B1 cesium chloride
functional: PBE+D3(BJ)
volume of the unit cell (8 atoms): 339.3 Å³

gallium antimonide-I
functional: PBEsol
volume of the unit cell (Z = 4): 227.5 Å³

VNi3Se4 (P-43m)
functional: PET-OMat-S (machine-learned potential)
volume of the unit cell: 162.2 Å³
number of atoms in the cell: 8

Co3Si6H (R-3m)
functional: r²SCAN
volume of the unit cell (hexagonal axes, 60 atoms): 774.6 Å³

Pd10S7Se (P1, triclinic)
functional: SevenNet-0 (machine-learned potential)
volume of the unit cell: 314.9 Å³
number of formula units Z: 1
volume per atom: 17.49 Å³

Na3TeF (Pm-3m)
functional: PET-MAD-S 1.6+D3(BJ) (machine-learned potential)
volume of the unit cell: 96.47 Å³
number of formula units Z: 1
volume per atom: 19.29 Å³

CaF8Sr3 (I4/mmm, tetragonal)
functional: SevenNet-0 (machine-learned potential)
volume of the unit cell (24 atoms): 386.4 Å³
volume per atom: 16.10 Å³

La2Pt3Ag3 (Amm2)
functional: r²SCAN
volume of the unit cell (Z = 2): 341.5 Å³

orthorhombic perovskite BTO
functional: SevenNet-l3i5 (machine-learned potential)
volume of the unit cell: 135.7 Å³
number of atoms in the cell: 10

SeTeZn2 (P-4m2, tetragonal)
functional: MACE-MPA-0 (machine-learned potential)
volume of the unit cell: 107.0 Å³
number of formula units Z: 1
volume per atom: 26.75 Å³

AsGa3P2 (Imm2, orthorhombic)
functional: PBE
volume of the unit cell: 261.0 Å³
number of atoms in the cell: 12
volume per atom: 21.75 Å³

NaSnAs (P63mc)
functional: PBE
volume of the unit cell: 174.1 Å³
number of formula units Z: 2
volume per atom: 29.01 Å³

BaV3Rh5 (P21/m)
functional: r²SCAN
volume of the unit cell: 673.2 Å³
number of formula units Z: 4

Pb4SSe3 (Cmmm, orthorhombic)
functional: PET-OMAD-S (machine-learned potential)
volume of the unit cell: 444.1 Å³
number of formula units Z: 2

Ag3Sn2Te4 (C2/c, monoclinic)
functional: r2SCAN+rVV10
volume of the unit cell: 1000 Å³
number of formula units Z: 4

LuNi2 Laves phase (Fd-3m)
functional: PET-OMAD-S (machine-learned potential)
volume of the unit cell (Z = 8): 340.4 Å³
volume per atom: 14.18 Å³

AlCNbTi (P-3m1, trigonal)
functional: r²SCAN
volume of the unit cell: 113.8 Å³
number of formula units Z: 2
volume per atom: 14.22 Å³

C2Cr2V (Cmcm, orthorhombic)
functional: r²SCAN
volume of the unit cell: 192.4 Å³
number of atoms in the cell: 20

AgIrS2 (P-3m1, trigonal)
functional: HSE06
volume of the unit cell (4 atoms): 70.26 Å³

MnI2·2H2O (Immm, orthorhombic)
functional: r2SCAN+rVV10
volume of the unit cell: 299.5 Å³
number of formula units Z: 2

AgGaSn2 (P4/mmm)
functional: optPBE-vdW
volume of the unit cell: 94.92 Å³
number of atoms in the cell: 4

GePt3Si3Zr (Pm, monoclinic)
functional: PBEsol
volume of the unit cell (Z = 1): 126.2 Å³

Al2Au3RhS6 (C2/m, monoclinic)
functional: PBEsol
volume of the unit cell: 449.2 Å³
number of atoms in the cell: 24

AlGa2InSb4 (Cm, monoclinic)
functional: LDA
volume of the unit cell: 469.3 Å³
number of formula units Z: 2